First-principles data

When Hf1 N1 Ti1 (No. 65) is calculated with PET-MAD-S 1.6 (machine-learned potential), the unit cell volume is 165.6 Å³ and the number of atoms in the cell is 12.
When Ag1 Ni1 Sc2 (No. 123) is calculated with PET-OMat-S (machine-learned potential), the unit cell volume is 72.28 Å³, the number of atoms in the cell is 4 and the volume per atom is 18.07 Å³.
When Al1 Ga3 Sr2 (No. 187) is calculated with r2SCAN meta-GGA, the unit cell volume is 157.4 Å³, the number of atoms in the cell is 6 and the volume per atom is 26.24 Å³.
When Au4 Ca2 Ga3 Zn1 (No. 115) is calculated with r2SCAN meta-GGA, the unit cell volume (Z = 1) is 202.1 Å³ and the volume per atom is 20.21 Å³.